Calculated properties

We ran r2SCAN+rVV10 on tetragonal KCmTe4 (P4/nbm) and found that its energy above the convex hull is 0.0 meV/atom, its cohesive energy is 3.58 eV per atom, its mass density is 6.46 g/cm^3, its net magnetisation is 0.00 μB per formula unit and its ΔE_f with SOC is -1.045 eV per atom. We ran G0W0+BSE on cubic Cs2NaYCl6 (Fm-3m) and found that its ground-state direct-exciton binding energy is 1.800 eV, its lowest dipole-allowed exciton energy is 6.830 eV and its n(589 nm) with excitonic effects is 1.700. When rhombohedral Cs3Al2GaBi3H3 (R3) is calculated with HISS+SOC (remark: doubtful: the reference from which the result counts may be unsound), the ΔE_mix vs. P3m1 CsGaBiH and P3m1 CsAlBiH is 2.540 meV/atom. When tetragonal Hf2CuSn (P4/mmm) is calculated with r2SCAN, the lowest optical phonon frequency at Γ (imaginary shown as negative) is 91.15 cm^-1. When monoclinic KFePuSe3 (P21/m) is calculated with r2SCAN+rVV10, the absolute local spin moment on Fe including SOC is 3.29 Bohr magnetons and the absolute local spin moment on Pu including SOC is 4.54 Bohr magnetons. We ran r2SCAN on monoclinic Sc4GeAsSe2 (P2/m) and found that its ħω_p is 3.72 eV, its RMS Fermi velocity is 6.54 ×10⁵ m/s, its interconnect figure of merit ρλ is 23.5 ×10⁻¹⁶ Ω m², its smallest intraband plasma frequency is 3.60 eV, its largest principal plasma frequency is 3.79 eV and its ρ × λ (best axis) is 22.7 ×10⁻¹⁶ Ω m². When orthorhombic Ag4In (Pnma) is calculated with r2SCAN, the bulk modulus K is 95 GPa. We ran HSE06+D3(BJ) on monoclinic SnZrS2Te2 (Cm) (remark: without LO-TO splitting) and found that its highest phonon wavenumber at q = 0 (without LO–TO splitting) is 331 cm^-1. We ran r2SCAN+rVV10 shifted to the HSE06 gap on C7H3CdNO4 (P21/c) and found that its 589 nm refractive index for polarization 41° off the c-axis is 1.65, its 589 nm refractive index along an indicatrix axis inclined at 18° to a is 1.96 and its refractive index along the b axis at 589 nm is 1.96. We ran r2SCAN+rVV10 with HSE06 band edges on Rh(001) on an orthorhombic perovskite-type CaTiO3(001) substrate and found that its electron injection barrier is 0.589 eV. We ran r2SCAN on hexagonal Nb4SnC2N (P-6m2) and found that its interband imaginary permittivity ε″ at 3 eV is 15 and its interband imaginary permittivity ε″ at 5 eV is 11. When monoclinic Pt5Ge (C2/m) is calculated with MS-PBEl, the density of states within about 0.4 eV of the Fermi energy is 0.788 states/eV per atom. When orthorhombic RbCu3Sc2S5 (Cmcm) is calculated with r2SCAN shifted to the HSE06 gap, the computed absorption edge offset above E_g is 0.28 eV, the threshold energy for direct absorption of 10 per micrometer is 2.73 eV, the linear absorption coefficient (direct transitions, 589 nm) is 0.00 per μm and the photovoltaic efficiency limit of a 0.5 μm film from direct optical transitions is 13.5 %. We ran r2SCAN on rhombohedral PdTiF6 (R-3) and found that its in-plane (ab) hole effective mass is 8.7 m0 and its effective mass of holes in the c direction is 9.0 m0. We ran dielectric-dependent PBE0 on the a-Si0.7Al0.3N1.23–GaN interface (remark: a learned potential made the glass) and found that its computed dielectric film band gap (E_g) is 4.670 eV. We ran HSE06 + spin-orbit coupling on CdIn4P4Se (R3m) and found that its thermoelectric power of the undoped crystal at 900 K is -542 uV/K. We ran r2SCAN+rVV10 on tetragonal Sr5Br8Cl2 (P4/n) (remark: without LO-TO splitting) and found that its highest phonon wavenumber at q = 0 (without LO–TO splitting) is 215 cm^-1. We ran r2SCAN+rVV10 on cubic Ba2TaNbO6 (Fm-3m) and found that its density of states within about 0.4 eV of the Fermi energy is 0.263 states/eV per atom. When amorphous Sb–Te (30 at.% Sb and 70 at.% Te) is calculated with r2SCAN with HSE06's shift (remark: a learned potential made the glass; this method failed a lab check: Tauc gap, between like materials), the computed E_Tauc is 0.609 eV. We ran HSE06 on CaAl2O4 (P21/m) and found that its E_f is -3.03 eV per atom. As measured, CaAl2O4 (orthorhombic) has a formation enthalpy of -2326 kJ/mol, or -3.444 eV/atom. We ran r2SCAN on Ag2P2O7 (C2/c) and found that its m_h* (20° from c*) is 1.8 m0, its effective mass of holes in the b direction is 3.4 m0 and its valence-band hole effective mass at an angle of 20° to a is 3.8 m0. We ran HSE06 on rhombohedral Ta2BeCo3 (R-3m) (using the Ta2BeNb3 cell parameters) (remark: without LO-TO splitting) and found that its highest phonon wavenumber at q = 0 (without LO–TO splitting) is 367 cm^-1. We ran HSE06 on orthorhombic MgMnO4 (C2221) and found that its maximum absolute site-projected moment within Mn spheres is 0.88 Bohr magnetons. When Ca2AuSb (P4/mmm) is calculated with r2SCAN+rVV10, the average volume per atom is 25.7 A^3/atom.